DFT results

compound, symmetry, case, functional, remark, result
2H-MoS2, #194, "Rh_Mo, growth conditions giving the lowest defect formation energy", r2SCAN+rVV10 with HSE06 band edges, -, defect formation energy at mid-gap 2.86 eV
C4H6N2Te2Ge, #59, at a pressure of 1 GPa, HSE06+D3, -, theoretical Eg^dir 3.321 eV
CaRuSn2, #63, -, r2SCAN meta-GGA, -, interband contribution to ε2 at 3 eV 12; interband contribution to ε2 at 5 eV 8.4
Y2NbRu3, Cmmm, -, r2SCAN meta-GGA, -, interband contribution to ε2 at 0.5 eV 34; interband contribution to ε2 at 0.75 eV 28; interband contribution to ε2 at 1 eV 27; interband contribution to ε2 at 1.25 eV 26; interband contribution to ε2 at 1.5 eV 28; interband contribution to ε2 at 2 eV 21
KNaNdO5Ta, #129, V_Na, r2SCAN with HSE06 band edges, 4f levels left out, (2+/3+) CTL above the VBM 0.48 eV; (2+/3+) CTL below the CBM 4.49 eV; acceptor ionization energy (1-/0) 1.17 eV; (1-/0) CTL below the CBM 3.81 eV
In2NiTe4, #1, -, r2SCAN+rVV10, -, B0 31 GPa
Ge2SbSc6Se3, #12, -, r2SCAN meta-GGA, -, unsigned quadrupole coupling constant (QCC) of Sb 10.5 MHz; highest nuclear quadrupole resonance frequency of antimony 3.06 MHz
AuBa2PPd6, #12, -, r2SCAN meta-GGA, -, DOS at the Fermi level 0.30 per eV per atom